{"compound": "Fe₄Ge₄Sc₃", "space_group": "Immm, #71", "method": "r2SCAN meta-GGA", "largest atomic moment [μB]": 2.55, "magnetisation [T]": 0.00, "size of the spin polarisation at Fermi level [%]": 0.00, "lead of parallel spins over the best other order [meV per magnetic atom]": -50}
{"compound": "Ta₄Ti", "space_group": "R-3m, #166", "method": "r2SCAN meta-GGA", "remark": "the magnetic order is undecided", "largest atomic moment [μB]": 0.36, "magnetisation [T]": 0.07, "size of the spin polarisation at Fermi level [%]": 4, "lead of parallel spins over the best other order [meV per magnetic atom]": 3}
{"compound": "Co2FeGa", "space_group": "Fm-3m", "method": "r2SCAN meta-GGA", "largest atomic moment [μB]": 2.95, "magnetisation [T]": 1.319, "size of the spin polarisation at Fermi level [%]": 6, "observed": "saturation moment per atom 1.3 μB (low temperature compared to Tc, SQUID magnetometry)"}
{"compound": "Ag₂Cr₅V₃", "space_group": "P4/nmm, #129", "method": "r2SCAN meta-GGA", "remark": "the magnetic order is undecided", "largest atomic moment [μB]": 3.09, "magnetisation [T]": 0.10, "size of the spin polarisation at Fermi level [%]": 2}
{"compound": "orthorhombic BMn₂", "space_group": "Fddd, #70", "method": "r2SCAN meta-GGA", "largest atomic moment [μB]": 2.55, "magnetisation [T]": 0.00, "size of the spin polarisation at Fermi level [%]": 0.00, "lead of parallel spins over the best other order [meV per magnetic atom]": -316}
{"compound": "CoN₄VY₂", "space_group": "P2₁/c, #14", "method": "r2SCAN meta-GGA", "largest atomic moment [μB]": 1.90, "magnetisation [T]": 0.25, "size of the spin polarisation at Fermi level [%]": 73, "lead of parallel spins over the best other order [meV per magnetic atom]": 15}
{"compound": "Be₂GdGe₂", "space_group": "I4/mmm, #139", "method": "r2SCAN meta-GGA", "largest atomic moment [μB]": 7.09, "magnetisation [T]": 0.00, "size of the spin polarisation at Fermi level [%]": 0.00, "lead of parallel spins over the best other order [meV per magnetic atom]": -19}
{"compound": "elpasolite Cs₂F₆FeK", "method": "r2SCAN meta-GGA", "remark": "the magnetic order is undecided", "largest atomic moment [μB]": 4.03, "magnetisation [T]": 0.32, "lead of parallel spins over the best other order [meV per magnetic atom]": 0.0}
{"compound": "GaO₂₄Pb₇Zr₈", "space_group": "P1, #1", "method": "B3LYP", "remark": "the magnetic order is undecided", "largest atomic moment [μB]": 0.13, "magnetisation [T]": 0.02}
{"compound": "B₄Co₄La₆LiNaZn₂", "space_group": "P4mm, #99", "method": "r2SCAN+rVV10", "remark": "the magnetic order is undecided", "largest atomic moment [μB]": 0.23, "magnetisation [T]": 0.02, "size of the spin polarisation at Fermi level [%]": 7, "lead of parallel spins over the best other order [meV per magnetic atom]": 0.0}
{"compound": "FeH₂MnNi₂O₁₂Te₂", "space_group": "P2₁, #4", "method": "r2SCAN+U", "largest atomic moment [μB]": 3.95, "magnetisation [T]": 0.00, "lead of parallel spins over the best other order [meV per magnetic atom]": -20}
{"compound": "Ca₂MnN₃", "space_group": "C2/c, #15", "method": "r2SCAN meta-GGA", "largest atomic moment [μB]": 1.27, "magnetisation [T]": 0.00, "lead of parallel spins over the best other order [meV per magnetic atom]": -42.4}